DFT results

Formula  Symmetry  Functional  Energy separation between the spin-up and spin-down valence band maxima [eV]  Width of the fully spin-polarized energy window above the CBM [eV]
CsInNpBr6  P312  r2SCAN+U  0.07  0.84
Dy2CuB8O16  P2_1/c  r2SCAN+U  0.10  2.74